Within r2SCAN with HSE06 band edges, Pt3Mn/amorphous ZrO2 (remark: a learned potential made the glass; doubtful) is found to have a p-type Schottky barrier of 2.957 eV. Sb3Al/amorphous HfO2 was studied in r2SCAN with HSE06 band edges (remark: a learned potential made the glass; doubtful), where its p-type Schottky barrier equals 4.116 eV. Within r2SCAN with HSE06 band edges, largely disordered Cd/amorphous Al2O3, interfacial oxygen 2 nm⁻² (remark: a learned potential made the glass; doubtful) is found to have a p-type Schottky barrier of 3.518 eV. Within r2SCAN with hybrid band edges, 4H-SiC with an amorphous La0.6Al0.4O0.91N0.39 overlayer (remark: a learned potential made the glass) is found to have a valence-band offset (4H-SiC minus La0.6Al0.4O0.91N0.39) of 0.475 eV. Within r2SCAN with HSE06 band edges, largely disordered Y3Ir on amorphous Al2O3 with 2 O/nm² between them (remark: a learned potential made the glass; doubtful) is found to have a p-type Schottky barrier of 5.288 eV. 4H-SiC with an amorphous Ga0.5Si0.5O1.27N0.32 overlayer was studied in r2SCAN with hybrid band edges (remark: a learned potential made the glass), where its valence-band offset (4H-SiC minus Ga0.5Si0.5O1.27N0.32) equals 2.02 eV. Within r2SCAN with hybrid band edges, GaN with an amorphous Ga0.9Ti0.1O1.55 overlayer (remark: a learned potential made the glass) is found to have a valence-band offset (GaN minus Ga0.9Ti0.1O1.55) of 1.129 eV. largely disordered HfPt/amorphous Al2O3, interfacial oxygen 7 nm⁻² was studied in r2SCAN with HSE06 band edges (remark: a learned potential made the glass; doubtful), where its p-type Schottky barrier equals 4.284 eV. Within r2SCAN with HSE06 band edges, Hf3W/amorphous Al2O3 (remark: a learned potential made the glass; doubtful) is found to have a p-type Schottky barrier of 4.824 eV. Within r2SCAN with HSE06 band edges, SrY/amorphous SiO2 (remark: a learned potential made the glass; doubtful) is found to have a p-type Schottky barrier of 6.305 eV. crystalline ZrC/amorphous HfO2, interfacial oxygen 7 nm⁻² was studied in r2SCAN with HSE06 band edges (remark: a learned potential made the glass; doubtful), where its p-type Schottky barrier equals 4.229 eV. BiZr on amorphous Al2O3 was studied in r2SCAN with HSE06 band edges (remark: a learned potential made the glass; doubtful), where its p-type Schottky barrier equals 4.33 eV. P63/mmc CuS(0001) on R-3m Bi2Se3(0001) was studied in r2SCAN+rVV10 with HSE06 band edges (remark: this method failed a lab check: a barrier's change between two metals on one substrate), where its p-type Schottky barrier equals 1.05 eV. Within r2SCAN with HSE06 band edges, BiLa/amorphous Al2O3 (remark: a learned potential made the glass; doubtful) is found to have a p-type Schottky barrier of 4.997 eV. Within r2SCAN with HSE06 band edges, Ga3Ba/amorphous SiO2 (remark: a learned potential made the glass; doubtful) is found to have a p-type Schottky barrier of 6.43 eV. Fe3Hf/amorphous HfO2 was studied in r2SCAN with HSE06 band edges (remark: a learned potential made the glass; doubtful), where its p-type Schottky barrier equals 4.18 eV.